When recoil-free γ-ray resonance absorption by tin-119 in monoclinic Ba2Pt6SnSb (C2/m) is calculated with r2SCAN, the isomer shift against CaSnO3 or SnO2 (Sn) is 1.48 mm/s, the quadrupole splitting (Sn) is 1.23 mm/s, the field gradient Vzz (Sn) is -14.8 ×10²¹ V/m² and the field gradient's asymmetry (Sn) is 0.22.
We ran r²SCAN+rVV10 on recoil-free γ-ray resonance absorption by tin-119 in monoclinic RbAcSnSe3 (P21/m) and found that its isomer shift against CaSnO3 or SnO2 (Sn) is 2.89 mm/s, its quadrupole splitting (Sn) is 0.98 mm/s, its field gradient Vzz (Sn) is -11.8 ×10²¹ V/m² and its field gradient's asymmetry (Sn) is 0.09.